Computed values

CsMn2PuCl8 (space group R-3) by r2SCAN+U → sizes of spin moments (with spin-orbit coupling, Mn) 4.27 μB, sizes of spin moments (with spin-orbit coupling, Pu) 4.59 μB, net spin moment (with spin-orbit coupling) 14.85 μB per formula unit
amorphous Ge₄₃Si₂₄Se₃₃ by r2SCAN+rVV10 (remark: a learned potential made the glass; its conductivities tend to be high) → Cahill-Pohl minimum thermal conductivity at 300 K 0.53 W/(m K), Cahill-Pohl minimum thermal conductivity at high temperature 0.56 W/(m K), longitudinal speed of sound 3.91 km/s, transverse speed of sound 2.28 km/s
Cu1 La6 Pd1 (space group No. 139) by r2SCAN meta-GGA → mean Bader charge (La) 0.49 e, mean Bader charge (Pd) -1.67 e, mean Bader charge (Cu) -1.25 e
Mg1 O4 Sr1 (space group No. 5) by DD-r2SCANH → computed band gap 6.75 eV
La2PdAs2 (space group P63/mmc) by r2SCAN+SOC → density of states within about 0.2 eV of the Fermi level 0.173 states/eV per atom
Cr2 Mn7 Sc3 (space group No. 5) by r2SCAN meta-GGA → net moment 0.00 μB per atom
amorphous Ge₃₉Si₁₇Se₄₄ by r2SCAN+rVV10 (remark: a learned potential made the glass; this method failed its lab check; its conductivities tend to be low) → Allen-Feldman thermal conductivity (100 K) 0.176 W/(m K), Allen-Feldman thermal conductivity (150 K) 0.191 W/(m K), Allen-Feldman thermal conductivity (200 K) 0.197 W/(m K), Allen-Feldman thermal conductivity (250 K) 0.201 W/(m K), Allen-Feldman thermal conductivity (400 K) 0.205 W/(m K), Allen-Feldman thermal conductivity (500 K) 0.206 W/(m K)
ordered Ga₂Se₁.₅S₀.₅Te (space group No. 8) by r2SCAN meta-GGA → mean distance from Se to its 3 nearest neighbours 2.456 Å, mean distance from S to its 3 nearest neighbours 2.337 Å